First-principles data

When tetragonal Ti3CoRh2 (P4/mmm, No. 123) is calculated with r2SCAN (remark: doubtful: the run may have ended in a false, metastable or unconverged electronic or spin state; other calculations of this phase find no net moment), the net moment per formula unit is 1.01 μB. We ran r2SCAN+rVV10 on orthorhombic Ge4Te (Cmcm, No. 63) and found that its net moment per formula unit is 0.00 μB. When K6OSe2 (Cmce) is calculated with r2SCAN, the net moment per formula unit is 0.00 μB. We ran r2SCAN+rVV10 on rhombohedral LuBiTeS2 (R3m, No. 160) and found that its net moment per formula unit is 0.00 μB.